Crystal  Symmetry  Case  Theory  Remark  Energy of formation [eV per atom]
BaCdTe2  No. 186  -  r²SCAN  -  -1.19
Hg3Rb  No. 194  NM calculation  r²SCAN  -  -0.24
MnO5Se2  No. 15  -  r2SCAN+U  -  -1.23
Ca2Ge4Mn4Th  No. 139  -  r²SCAN  -  -0.60
KPdGe  C2/m  -  r2SCAN+rVV10  -  -0.37
MgZnNF  P4/mmm  -  r²SCAN  -  -1.45
Ta3W4YZr2  No. 123  -  r²SCAN  -  0.02
Ce2PON  P3m1  -  r²SCAN  -  -2.27
Be2P2Se6  No. 2  -  HSE06+D3  -  -0.30
Ga2N3Y  No. 119  -  PET-OMAD-S (machine-learned potential)  -  -0.80
AsPbSSn  No. 129  -  r²SCAN  -  -0.31
H4HfZr  No. 12  -  PET-MAD-S 1.6 (machine-learned potential)  doubtful: it relaxed to a cell whose proportions differ from the given one's by over 8%  -0.56